r2SCAN+U run on monoclinic lithium copper vanadium fluoride LiCuVF7 (C2/c) (remark: not an altermagnet, but too close in energy to one to be ranked) finished: current spin polarization P (maximized over direction) = 0.00 %, largest altermagnetic band splitting = 0.00 eV, average altermagnetic (AM) splitting of opposite-spin bands = 0.000 eV